Calculated properties

## dicalcium aluminate in Ima2, no. 46, pressure: 2 GPa
hybrid DFT (HSE06) results
remark: doubtful
hole mass (harmonic mean over directions): 1.228 m_e

## BaGa4O7 in P63/m, at 600 K
DFT (r2SCAN) results
lattice thermal conductivity within one 100 nm grain (a): 2.4 W/(m K)
lattice thermal conductivity within one 100 nm grain (b): 2.4 W/(m K)
lattice thermal conductivity within one 100 nm grain (c): 2.2 W/(m K)

## epsilon-ditungsten carbide, Co in dilute solid solution
DFT (r2SCAN) results
remark: it replaces W
heat of solution at saturation: 0.78 eV
change of volume: -3.0 Å³ per solute atom
solute moment: 1.4 μB

## SrMoF6 in I4/m
optB88-vdW results
density of states within about 0.2 eV of the Fermi level: 0.952 states/eV per atom
spin polarisation near the Fermi level: 100 %
largest spin moment on one atom: 1.712 μB

## MnCoPtNi in Pmmm, no. 47, -1.5% (001) biaxial strain
hybrid DFT (HSE06) results
lowest optical phonon at the zone centre (negative if imaginary): 149.2 cm⁻¹

## Cu$_{2}$As in P4/nmm, no. 129
DFT (r2SCAN) results
colour CIELAB (L*): 64
colour CIELAB (a*): 18
colour CIELAB (b*): -22
colour CIELAB (C*): 29

## NiSbSe$_{4}$ in P2/m, no. 10
r2SCAN+rVV10 results
band centre from the Fermi level (filled shells, Se 4p): -3.27 eV

## orthorhombic nickel arsenate
r2SCAN+U+rVV10 results
remark: the magnetic order is undecided
largest atomic moment: 1.71 μB
magnetisation: 0.17 T
lead of parallel spins over the best other order: -5 meV per magnetic atom

## MgHf2In5 in Pbam
DFT (r2SCAN) results
reflectance (450 nm): 56 %
reflectance (550 nm): 58 %
reflectance (633 nm): 55 %
reflectance (650 nm): 54 %

## CaCu$_{6}$Ga$_{6}$ in Immm, no. 71
DFT (r2SCAN) results
plasma frequency: 5.27 eV
rms Fermi velocity: 7.36 ×10⁵ m/s
resistivity times mean free path: 13.9 ×10⁻¹⁶ Ω m²
lowest plasma frequency: 4.63 eV
highest plasma frequency: 6.00 eV
resistivity times mean free path along best axis: 11.4 ×10⁻¹⁶ Ω m²

## Ca$_{2}$CuZn$_{3}$ in Fmmm, no. 69
DFT (r2SCAN) results
resistivity times mean free path along worst axis: 13.6 ×10⁻¹⁶ Ω m²

## FeRhTeO$_{6}$ in P4$_{2}$nm, no. 102
r2SCAN+U results
electron density of states mass: 0.89 m_e
effective density of conduction states at 300 K: 2.1e+19 per cm³
distance to the next conduction band of its spin: 0.23 eV
hole mass: 9.3 m_e
hole density of states mass: 8.2 m_e
effective density of valence states at 300 K: 5.9e+20 per cm³

## AcCd$_{5}$ in P6/mmm, no. 191
DFT (r2SCAN) results
resistivity times mean free path along worst axis: 21.9 ×10⁻¹⁶ Ω m²

## ZnSnAsP in R3m, no. 160, electrons in the conduction band
HSE06 with spin–orbit coupling results
Seebeck coefficient at 600 K (doping 1e+18 per cm³): -325 μV/K
Seebeck coefficient at 600 K (doping 1e+19 per cm³): -197 μV/K
Seebeck coefficient at 600 K (doping 1e+20 per cm³): -135 μV/K

## Be$_{4}$SiC$_{3}$N$_{8}$ in C2, no. 5
DFT (PBEsol) results
mean electron effective mass: 1.21 electron masses

## CaIn$_{2}$GeO$_{6}$ in R$\bar{3}$, no. 148
hybrid DFT (HSE06) results
computed smallest direct gap: 4.047 eV

## Rh$_{6}$B$_{2}$P in C2/m, no. 12
DFT (r2SCAN) results
shear modulus: 70.7 GPa
Young's modulus: 193 GPa
Poisson ratio: 0.36
density: 9.72 g/cm³
hydrostatic bulk modulus: 231 GPa
universal anisotropy index: 3.1

## Cs$_{6}$Fe$_{2}$O$_{5}$ in Cm, no. 8
r2SCAN+U+rVV10 results
elastic constant (C11): 56.6 GPa
elastic constant (C12): 26.2 GPa
elastic constant (C13): 25.5 GPa
elastic constant (C22): 53.7 GPa
elastic constant (C23): 20.5 GPa
elastic constant (C33): 50.4 GPa

## F$_{6}$RaTc in #166
DFT (r2SCAN) results
sizes of spin moments (with spin-orbit coupling, Tc): 1.71 μB

## palladium diselenide in R$\bar{3}$m, no. 166
r2SCAN+rVV10 results
nearest neighbours (Pd–Se): 2.51 Å

## potassium tetracyanomercurate in Fd$\bar{3}$m, no. 227
RPBE results
formation energy: 0.0 eV per atom
measured: formation enthalpy = -32.2 kJ/mol

## trigonal B$_{2}$O$_{3}$(01$\bar{1}$1)/cubic InP(110) junction
r2SCAN+rVV10 results
work of separation: 0.240 J/m²
shortest distance across: 2.17 Å
interface dipole: 0.188 eV

## AuIrSe$_{4}$ in P2/m, no. 10
hybrid DFT (HSE06) results
computed band gap: 0.7 eV

## Sr3Pd8Au in R-3m
DFT (r2SCAN) results
interband ε2 (3 eV): 9.5
interband ε2 (5 eV): 4.7